Computed values

Within r²SCAN, KCd(OCN)3 (Pnma) is found to have a formation enthalpy of -0.8 eV/atom. Ir6Be5Si (Immm, #71) was studied in r²SCAN, where its formation enthalpy equals -0.7 eV/atom. Within r2SCAN + SOC, p-type transport in rubidium beryllium fluoroborate (R32, #155) is found to have a thermopower S with 1e+18 carriers/cm³ at room temperature of 723 uV/K, a thermopower S with 1e+19 carriers/cm³ at room temperature of 525 uV/K, a thermopower S with 1e+20 carriers/cm³ at room temperature of 327 uV/K and a thermopower S with 1e+21 carriers/cm³ at room temperature of 135 uV/K. Sr3Pt7Si2 (R-3m, #166) was studied in r²SCAN, where its density of states at the Fermi level equals 0.33 per eV per atom. Within r2SCAN+rVV10, a sheet of ZnRe2O8 (P-3m1) (2 layers) is found to have a CBM depth below vacuum of 4.8 eV. Hf3Au2Al (Fd-3m, #227) was studied in r²SCAN (remark: metallic, and in good metals electrons carry most of the heat), where its B/G ratio equals 2.79, its P-wave velocity VP equals 3.90 km/s, its transverse speed of sound equals 1.92 km/s, its average sound velocity equals 2.16 km/s, its Debye temperature TD equals 241 K and its minimal lattice thermal conductivity (k_min) equals 0.60 W/m·K. Mg2Rh2P (P4/mbm, #127) was studied in r²SCAN, where its Rh 4d orbital occupancy per atom equals 8.6, its normalized first moment of the occupied Rh 4d projected density of states about EF equals -3.21 eV, its P 3p orbital occupancy per atom equals 3.7 and its normalized first moment of the occupied P 3p projected density of states about EF equals -5.28 eV. Within r2SCAN with HSE06 band edges, the oxygen self-interstitial in NaErO2 (C2/c, #15) (at the defect's most favorable μ limit) is found to have an energy of defect formation with the Fermi level at the gap centre of 2.07 eV. Within PET-OMat-S (machine-learned potential), Co5Cu (Pmn21, #31) is found to have a formation enthalpy of 0.1 eV/atom. Within SCAN, tetragonal thallium indium diselenide (I4/mcm, #140) is found to have a formation enthalpy of -0.6 eV/atom. Within PET-OMat-S (machine-learned potential), wolframite-type MgMoO4 (P2/c) (-3.6% biaxial strain in the (001) plane) is found to have an E_strained − E_unstrained of 22.49 meV/atom and a mean biaxial stress (tension positive) of -9.548 GPa. Within r²SCAN, tin dissolved at low concentration in Mn2CoGe (Imm2, #44) (remark: it replaces Ge) is found to have a dissolution energy at saturation of 0.39 eV and a ΔV of 8.4 Å³ per solute atom. Within r2SCAN+rVV10 shifted to the HSE06 gap, KYS2 (R-3m) is found to have an E_onset (direct absorption, α = 1/μm) of 4.06 eV, a calculated onset energy in excess of the band gap Eg of 0.78 eV, an E_onset (direct absorption, α = 10/μm) of 4.11 eV, a coefficient of direct absorption for 589 nm light of 0.00 per μm and a theoretical maximum power conversion efficiency of a 0.5 μm thick solar cell from direct absorption of 0.0 %. Ba2PtSiO6 (C2/c, #15) was studied in r²SCAN, where its net magnetization equals 0.0 μB per atom. Within r²SCAN, ordered Mg0.25Zn0.75O (Pmn21, #31) is found to have a mass density of 5.00 g/cm^3, a formation energy ΔEcp relative to the most competing phases of 24 meV/atom and a cohesive energy Ec of 4.13 eV/atom. Within r2SCAN with HSE06 band edges, a RuB2 contact to c-BN (110) (remark: this method failed its lab check) is found to have an n-type Schottky barrier height of 2.93 eV and a p-type Schottky barrier height of 2.85 eV. HfIrAl (Cmcm, #63) was studied in r²SCAN (remark: metallic, and in good metals electrons carry most of the heat), where its B/G ratio equals 2.30, its P-wave velocity VP equals 4.79 km/s, its transverse speed of sound equals 2.52 km/s, its average sound velocity equals 2.81 km/s, its Debye temperature TD equals 326 K and its minimal lattice thermal conductivity (k_min) equals 0.83 W/m·K. Electron carriers in monoclinic aluminium niobate was studied in r2SCAN + SOC, where its thermopower S with 1e+18 carriers/cm³ at room temperature equals -638 uV/K, its thermopower S with 1e+19 carriers/cm³ at room temperature equals -440 uV/K, its thermopower S with 1e+20 carriers/cm³ at room temperature equals -245 uV/K and its thermopower S with 1e+21 carriers/cm³ at room temperature equals -71 uV/K. amorphous Ga21Se79 was studied in r2SCAN+rVV10 (remark: a learned potential made the glass; this method failed its lab check; its conductivities tend to be low), where its AF thermal conductivity at room temperature equals 0.153 W/m·K and its thermal diffusivity a (T = 300 K) equals 0.111 mm²/s. Within r2SCAN+U+rVV10, ordered Rb0.5Li0.5FeBr4 (C2/m, #12) is found to have an electron DOS effective mass of 15 m₀, an effective DOS Nc (T = 300 K) of 1.5e+21 per cm³, an energy separation to the next conduction band of the same spin of 0.00 eV, a hole effective mass mp* of 3.1 m₀, a density of states effective mass of holes of 4.5 m₀ and a valence band effective density of states Nv at room temperature of 2.4e+20 per cm³. Within revTPSS, Ti2VSi2 (P4/mbm, #127) is found to have a density of states within about 0.2 eV of the Fermi energy of 0.533 states/eV per atom. CaNiSi2O6 (C2/c) was studied in r2SCAN+U, where its calculated bandgap equals 4.7 eV. Within r²SCAN, HfZrMnRu (P4mm, #99) is found to have a Fermi-level DOS including spin-orbit effects of 0.74 per eV per atom and a cohesive energy with SOC of 5.62 eV/atom. Within HSE06, fluorine at the oxygen position in Ba2LaSbO6 (R-3, #148) is found to have a (-/+) level relative to the valence band maximum of 4.06 eV and a (-/+) level's depth below the conduction band minimum of 1.79 eV.